First-principles data

compound; space group; theory; result
BaMoO₆W; P-31m; r²SCAN; conventional cell volume (Z = 2) 278.6 Å³
magnesium cyanamide; R-3m; r²SCAN+rVV10; "unit cell volume (hexagonal axes) 128.3 Å³; number of atoms in the cell 12"